Computed values

DFT-r2SCAN gives titanium tungsten nitride (TiWN₃) [#15] a magnetic moment per formula unit of 0.00 μB.

DFT-r2SCAN predicts that iron monoxide (FeO) [#63] has a magnetic moment of 0.00 μB per formula unit.

DFT-r2SCAN gives calcium osmium hydride (Ca₃OsH₆) [#36] a total magnetic moment per formula unit of 0.00 μB.

DFT-PBE predicts that barium titanium vanadium oxide (Ba₂Ti₃V₂O₉) [#123] has a magnetic moment per formula unit of 0.00 μB.

DFT-PBE gives zinc tantalum nitride (Zn₂TaN₃) [#36] a total spin moment per formula unit of 0.00 μB.

DFT-r2SCAN predicts that copper nickel molybdenum oxide (Cu₂NiMoO₆) [#146] (remark: another spin order may be lower) has a net magnetic moment of 4.0 μB/formula unit.

DFT (LDA) gives TiAg₃ intermetallic [#221] (remark: another spin order may be lower) a total spin moment per formula unit of 1.81 μB.

LDA (VWN) gives Ba2V2Se2OF2 [I4/mmm] (remark: not the ground state) a total spin moment per formula unit of 3.50 μB.

DFT-r2SCAN gives K2Er2B2SeO10 [P21/c] (remark: 4f moments left out) a total spin moment of 0.00 μB per formula unit.

DFT-PBE gives lead aluminate (PbAl₂O₄) [#1] a total magnetic moment per formula unit of 0.00 Bohr magnetons.

r2SCAN+U gives manganese vanadium oxide (Mn₂VO₅) [#15] a net magnetic moment of 9.00 μB per formula unit.

r2SCAN+rVV10 predicts that sodium lithium antimonide (NaLi₂Sb) [#225] has a total spin moment of 0.00 μB/formula unit.